First-principles data

formula & symmetry & theory & result \\
\hline
BaSrSiO$_{4}$ & P2$_{1}$/m & r²SCAN & stiffness coefficient c$_{11}$ 90.5 GPa; stiffness coefficient c$_{12}$ 32.0 GPa; stiffness coefficient c$_{13}$ 55.9 GPa; stiffness coefficient c$_{22}$ 93.6 GPa; stiffness coefficient c$_{23}$ 49.3 GPa; stiffness coefficient c$_{33}$ 138 GPa \\
Y$_{2}$ScMg & Cmmm & r²SCAN & plasma energy 2.25 eV; root mean square (RMS) electron velocity on the Fermi surface 2.32 ×10⁵ m/s; ρ·λ 24.1 ×10⁻¹⁶ Ω m²; minimum unscreened plasma frequency 2.05 eV; highest plasma frequency ω$_{p}$ in any direction 2.50 eV; ρλ product along the best axis 20.1 ×10⁻¹⁶ Ω m² \\
La4NAsSb2 & P2/m & r²SCAN & formation energy per atom -1.40 eV/atom \\
Y2NiGe & Amm2 & PET-OMat-S (machine-learned potential) & volume per atom 21.7 Å³/atom \\
NiCuAuZn & F$\bar{4}$3m & r²SCAN & ε$_{2}$^inter(0.5 eV) 18; ε$_{2}$^inter(0.75 eV) 5.4; ε$_{2}$^inter(1 eV) 14; ε$_{2}$^inter(1.25 eV) 15; ε$_{2}$^inter(1.5 eV) 11; ε$_{2}$^inter(2 eV) 17 \\
sodium trithiophosphate & Cmc2$_{1}$ & r²SCAN & root mean square displacement (RMSD) of O along the crystallographic a axis at 298 K 0.125 Å; rms displacement of O along the b axis at 298 K 0.139 Å; rms thermal displacement of O atoms parallel to c at 298 K 0.105 Å; root mean square displacement (RMSD) of S along the crystallographic a axis at 298 K 0.130 Å; rms displacement of S along the b axis at 298 K 0.129 Å; rms thermal displacement of S atoms parallel to c at 298 K 0.142 Å \\
K3AgF7 & Cm & r²SCAN & Weiss constant θ 0.11 K \\
Cu$_{2}$PtF$_{6}$ & C2/c & r²SCAN+rVV10 & stiffness coefficient c$_{44}$ 31.7 GPa; stiffness coefficient c$_{55}$ 18.2 GPa; stiffness coefficient c$_{66}$ 8.1 GPa; stiffness coefficient c$_{15}$ 6.8 GPa; stiffness coefficient c$_{25}$ 3.4 GPa; stiffness coefficient c$_{35}$ -23.1 GPa \\